Calculated properties

monoclinic Nb4W3 in Cm by DFT (r2SCAN) => E_above_hull 15 meV/atom, crystal binding energy relative to isolated atoms 7.13 eV/atom, electronic DOS g(E_F) 0.75 per eV per atom, bare electronic specific heat coefficient γ 12.39 mJ/(mol K²), density 12.9 g/cm3, energy of formation including the spin-orbit interaction -0.025 eV/atom